DFT results

Cl2 Cs1 Li1 (P4/nmm)
functional: r²SCAN+rVV10
remark: without LO-TO splitting
highest phonon wavenumber at q = 0 (without LO–TO splitting): 387 cm^-1

Ba1 Pd5 Si2 (Immm)
functional: DFT-r2SCAN
shear modulus G: 39.9 GPa
Young modulus: 105 GPa
Poisson's ratio σ: 0.32
D_calc: 8.35 g/cm^3
K: 91.6 GPa
elastic anisotropy index Aᵁ: 0.56

Cl5 Li1 (Cm)
functional: r²SCAN+rVV10
ΔE_hull: 41 meV atom⁻¹
cohesive energy of the solid: 2.17 eV per atom
D_calc: 2.09 g/cm^3

CsCl-type CoSi (Pm-3m)
functional: DFT (LDA)
net magnetization: 0.09 μ_B/atom